r²SCAN+rVV10 run on C14H15Cl2HgN3 (No. 2) finished: E_hull = 218 meV per atom, cohesive energy E_c = 4.69 eV per atom, density = 2.27 g/cm³, E_form (SOC) = -0.102 eV per atom
DFT (r2SCAN) run on Zn2Cu9Ca (No. 141) finished: ħω_p = 4.68 eV, Fermi velocity v_F (rms) = 6.37 ×10⁵ m/s, interconnect figure of merit ρλ = 15.5 ×10⁻¹⁶ Ω m², plasma frequency along the direction where it is lowest = 4.32 eV, maximum plasma energy ħω_p = 5.33 eV, electrical resistivity times electron mean free path (ρ·λ) for transport along the best axis = 12.5 ×10⁻¹⁶ Ω m²